Computed values

- GaAlP2 in I-42d: WC (remark: doubtful: it includes the strain energy of another functional's geometry) total energy with respect to the P$\bar{4}$m2 structure -0.84 meV per atom